Task: estimate the rMS-RPBEl result for Y$_{4}$Pt$_{3}$Pd in P4/mmm, #123.
Answer: volume of the unit cell (8 atoms) 170.5 Å³

Task: estimate the PET-OMAD-S (machine-learned potential) result for SrH$_{2}$ in Fm-3m, #225.
Answer: volume of the unit cell 193.6 Å³ and number of atoms in the cell 12

Task: estimate the vdW-DF-cx result for Nb$_{2}$Sb$_{3}$S$_{4}$F in P-6m2, #187.
Answer: volume of the unit cell (10 atoms) 205.4 Å³

Task: estimate the r²SCAN+rVV10 result for Zr$_{3}$Ti$_{3}$Mo$_{4}$Te$_{3}$Se$_{7}$S$_{10}$ in P3, #143.
Answer: volume of the unit cell 680.7 Å³ and number of formula units Z 1

Q: What does r²SCAN give for Fr$_{2}$InBr$_{5}$ in P4/mmm, #123?
A: The volume of the unit cell (8 atoms) is 343.5 Å³.

Q: What does LAK give for Sc$_{3}$InO in Pm-3m, #221?
A: The volume of the unit cell is 91.33 Å³ and the number of formula units Z is 1.

Task: estimate the r²SCAN result for SnSi$_{3}$O$_{8}$ in P2, #3.
Answer: volume of the unit cell 103.7 Å³ and number of formula units Z 1

Q: What does r²SCAN give for BaMnS$_{6}$ in R-3, #148?
A: The volume of the unit cell (hexagonal axes, 24 atoms) is 530.6 Å³.

Task: estimate the PBE+D3 result for Li$_{2}$H$_{4}$O$_{2}$BrCl in P2$_{1}$/m, #11.
Answer: volume of the unit cell 233.5 Å³, number of formula units Z 2 and volume per atom 11.68 Å³

Q: What does HSE give for HgAl2Ga2Sb4Te in Pm?
A: The volume of the unit cell is 604.3 Å³ and the number of atoms in the cell is 20.

Task: estimate the rigid-ion Morse (force field) result for Ba$_{2}$ZrTiO$_{6}$ in P4/mmm, #123.
Answer: volume of the unit cell 138.5 Å³ and number of atoms in the cell 10

Task: estimate the r²SCAN result for Tl$_{2}$ZnS$_{2}$ in Ibam, #72.
Answer: volume of the unit cell 525.2 Å³ and number of formula units Z 4

Task: estimate the HSE result for NaFe$_{2}$O$_{2}$N in P2$_{1}$, #4.
Answer: volume of the unit cell (Z = 2) 154.9 Å³

Q: What does DFT-LDA give for MgCdZn2O4 in Pm?
A: The volume of the unit cell is 198.9 Å³, the number of formula units Z is 2 and the volume per atom is 12.43 Å³.

Q: What does r²SCAN+D3(BJ)-ATM give for Zn$_{4}$CdIn$_{3}$Ga$_{4}$ in I4mm, #107?
A: The volume of the unit cell (24 atoms) is 455.8 Å³.

Task: estimate the DFT-LDA result for HfZr3O8 in C2/m.
Answer: volume of the unit cell 254.0 Å³, number of formula units Z 2 and volume per atom 10.58 Å³

Task: estimate the r²SCAN result for stannite-type Cu$_{2}$CdGeTe$_{4}$.
Answer: volume of the unit cell 458.5 Å³, number of atoms in the cell 16 and volume per atom 28.66 Å³

Q: What does r²SCAN give for Pd$_{3}$SnO$_{8}$ in P2$_{1}$/c, #14?
A: The volume of the unit cell is 521.3 Å³, the number of atoms in the cell is 48 and the volume per atom is 10.86 Å³.

Task: estimate the r²SCAN result for ScInN$_{2}$ in R-3m, #166.
Answer: volume of the unit cell (hexagonal axes) 287.8 Å³ and number of formula units Z 6

Q: What does rev-vdW-DF2 give for SnZnSe$_{2}$ in Pmn2$_{1}$, #31?
A: The volume of the unit cell (8 atoms) is 210.0 Å³ and the volume per atom is 26.25 Å³.

Q: What does r²SCAN give for TiCuSiP in P4/nmm?
A: The volume of the unit cell (Z = 2) is 109.2 Å³.

Q: What does OFR2 give for NbWRhAl in P4mm, #99?
A: The volume of the unit cell (4 atoms) is 61.33 Å³ and the volume per atom is 15.33 Å³.

Q: What does HSE give for Fe$_{2}$CoMn$_{2}$Ni in P4mm, #99 (remark: doubtful: it relaxed to a cell whose proportions differ from the given one's by over 8%)?
A: The volume of the unit cell is 80.99 Å³ and the number of atoms in the cell is 6.

Q: What does DFT-LDA give for Na$_{2}$NiO$_{2}$ in Immm, #71?
A: The volume of the unit cell (Z = 2) is 116.0 Å³.